Crystal, Space group, Functional, Result
MoPdTaTi, #99, WC, density of electronic states g(E) within roughly 0.2 eV on either side of the Fermi level 0.795 states/eV per atom; ⟨vF⟩ 3.442 10⁵ m/s
AgAuCs2Se2, #187, vdW-DF3-opt1, C44 15.11 GPa; Poisson's ratio from the Hill-averaged bulk and shear moduli 0.295; vL (polycrystal) 2.966 km s⁻¹; isotropic aggregate VS 1.598 km s⁻¹; Debye temperature derived from elastic moduli 168.9 K
Ag2Zr3, #139, DFT-r2SCAN, average interband ε₂ between 800 and 2500 nm 34
ZnRhF6, R-3, DFT-r2SCAN, electron eff. mass (ab plane) 18 m0; electron m* (∥ c) 8.7 m0